Within DFT-r2SCAN, InRh5Nb4 (P4/mmm, #123) is found to have a number of electrons in occupied 4d states per Nb atom of 4.1, a centre of gravity of the occupied Nb 4d states with respect to the Fermi energy of -2.51 eV, a number of electrons in occupied 4d states per Rh atom of 8.2, a centre of gravity of the occupied Rh 4d states with respect to the Fermi energy of -2.90 eV, a number of electrons in occupied 5s states per In atom of 1.0 and a centre of gravity of the occupied In 5s states with respect to the Fermi energy of -6.76 eV.

Mn2Mg3Y4 (P2/m, #10) was studied in DFT-r2SCAN, where its number of electrons in occupied 4d states per Y atom equals 2.5, its centre of gravity of the occupied Y 4d states with respect to the Fermi energy equals -1.21 eV, its number of electrons in occupied 3d states per Mn atom equals 5.5 and its centre of gravity of the occupied Mn 3d states with respect to the Fermi energy equals -2.91 eV.